Simulation summary

Task: estimate the HSE06 result for monoclinic Cl8 Fe2 Na1 Rb1 (C2/m).
Answer: maximum magnitude of the atomic-sphere moment μ(Fe) 3.94 μB and maximum magnitude of the atomic-sphere moment μ(Cl) 0.15 μB

Task: estimate the r2SCAN+rVV10 result for PbSn2GeTe4 (P2/m).
Answer: electron band mass 0.15 mₑ

Q: What does r2SCAN+rVV10 give for cubic Cl6 Na1 Ru1 Tl2 (Fm3̄m)?
A: The energy above hull (E_hull) is 38 meV atom⁻¹, the atomization energy per atom is 3.28 eV/atom, the D_calc is 4.98 g/cm^3 and the heat of formation with spin-orbit effects included is -1.206 eV/atom.

Q: What does r²SCAN give for ScB₁₂/3C-SiC(110)?
A: The γ_int is 2.26 J m-2.

Task: estimate the r2SCAN with HSE06 band edges result for a Si-on-Ga antisite defect (SiGa) in tetragonal Ga2 S1 Si1 (I4̄2d) (in the growth that favours it most).
Answer: energy of formation for net charge +1 with the electron chemical potential at the VBM -0.08 eV, energy of formation for net charge 0 with the electron chemical potential at the VBM 1.61 eV and energy of formation for net charge -1 with the electron chemical potential at the VBM 3.10 eV

Q: What does r²SCAN give for monoclinic Ge2 Li4 Mg1 S7 (Cc)?
A: The closest Ge–S contact distance is 2.17 Å, the closest Li–S contact distance is 2.38 Å and the closest Mg–S contact distance is 2.45 Å.

Q: What does r2SCAN+rVV10 give for amorphous Zn57Al18Si18Sn7 oxide (remark: a learned potential made the glass)?
A: The harmonic heat capacity at 100 K is 0.233 J/(g K), the harmonic heat capacity at 150 K is 0.343 J/(g K), the harmonic heat capacity at 200 K is 0.429 J/(g K), the harmonic heat capacity at 250 K is 0.496 J/(g K), the harmonic heat capacity at room temperature is 0.547 J/(g K) and the harmonic heat capacity at 400 K is 0.617 J/(g K).

Task: estimate the r2SCAN+U result for monoclinic As2 Mg1 Ni1 O7 (P2₁/c).
Answer: energy above hull (E_hull) 14 meV atom⁻¹ and D_calc 4.32 g/cm^3